Simulation summary

CSi₁₃ [R3, No. 146]; SCAN; conventional cell volume (hexagonal axes): 765.1 Å³; number of atoms in the cell: 42